Calculated properties

NbPtB (space group Cmcm)
functional: r2SCAN+rVV10
density of states within about 0.4 eV of the Fermi level: 0.378 states/eV per atom

Ba2MgPd4Sb3 (space group P-4m2)
functional: optB88-vdW
density of states within about 0.4 eV of the Fermi level: 0.458 states/eV per atom

SrAu10Al2 (space group P-1), Pd substituting for Au (next to 2 Al, 7 Au and 1 Sr), 1 in 20
functional: r2SCAN
density of states within about 0.4 eV of the Fermi level: 0.254 states/eV per atom

Zr4CoNi (space group I422), neutral zirconium vacancy (VZr), 24-atom cell
functional: r2SCAN
density of states within about 0.4 eV of the Fermi level: 1.119 states/eV per atom

VMn2Zn (space group P4/mmm), neutral vanadium on the zinc site, 32-atom cell
functional: WC
remark: doubtful
density of states within about 0.4 eV of the Fermi level: 0.638 states/eV per atom
spin polarisation near the Fermi level: -18.58 %
net spin moment of the cell: 25.37 μB
largest spin moment on one atom: 2.589 μB

WNbS2Se2 (space group Amm2)
functional: GFN1-xTB (tight binding)
remark: doubtful: it relaxed to a cell whose proportions differ from the given one's by over 8%
density of states within about 0.4 eV of the Fermi level: 0.614 states/eV per atom
highest zone-centre vibration of the computed cell: 348.3 cm⁻¹

ZrSnS2Te2 (space group P-3m1)
functional: N12
density of states within about 0.4 eV of the Fermi level: 0.484 states/eV per atom

Zr2Mn2Zn6CuHg (space group R3m), 1 + 1 superlattice
functional: AM05
density of states within about 0.4 eV of the Fermi level: 0.559 states/eV per atom
spin polarisation near the Fermi level: -79.38 %
largest spin moment on one atom: 2.565 μB